Computed values

compound & space group & method & mean interband ε2 from 800 to 2500 nm \\
\hline
orthorhombic Sc$_5$Al$_2$Bi$_2$ & Cmce & r²SCAN & 31 \\
tetragonal LaAuSb$_2$ & P4/nmm & r²SCAN+rVV10 & 17 \\
monoclinic PdAg$_5$Au$_6$ & C2/m & r²SCAN & 13 \\
hexagonal Hf$_6$IrAl$_2$ & P$\bar{6}$2m & r²SCAN & 28 \\
orthorhombic Sc$_3$MoC$_3$ & Cmcm & r²SCAN & 16 \\
hexagonal Zr$_3$Co$_2$NiAl$_3$ & P$\bar{6}$2m & r²SCAN & 27 \\
rhombohedral SrCa$_2$Cu$_2$Ge$_2$ & R$\bar{3}$m & r²SCAN & 6.6 \\
orthorhombic Y$_6$PtZn$_5$ & Cmmm & r²SCAN & 27 \\